Computed values

1. VMo2S3Se3 (P3m1, No. 156): PBEsol+DMFT electronic heat capacity coefficient 18.972 mJ/(mol K²)